Simulation summary

Within r²SCAN+rVV10, La$_{2}$Mg$_{2}$Sb$_{3}$ (lanthanum magnesium antimonide) [C2/m] is found to have a resistivity × MFP, worst axis of 85.9 ×10⁻¹⁶ Ω m² and a spin polarisation of the current of 12 %.